Simulation summary

Measurements on NbIr (phase not stated) find a band gap of 0 eV (a metal, no gap).
Task: estimate the DFT-LDA result for L10 NbIr.
Answer: calculated E_gap 0.00 eV

Task: estimate the AM05 result for trigonal Al3Ru2 in P-3m1, no. 164.
Answer: calculated E_gap 0.00 eV

Q: What does GGA-PBEsol give for tetragonal VMn2Si in P4/mmm, no. 123 (+1.5% (001) biaxial strain)?
A: The calculated E_gap is 0.00 eV.

Task: estimate the HSE06 hybrid DFT result for trigonal ZrTi2Pt3Si3 in P3m1, no. 156 (-1% (0001) biaxial strain).
Answer: calculated E_gap 1.73 eV